Zr₂Pd₂Ag [I4/mmm, tetragonal]
functional: r²SCAN
volume of the unit cell: 185.0 Å³
number of formula units Z: 2
volume per atom: 18.50 Å³